Computed values

## ordered Cd₀.₅Hg₀.₅S₀.₂₅Se₀.₅Te₀.₂₅ (C2)
PBEsol results
bulk modulus B0: 51 GPa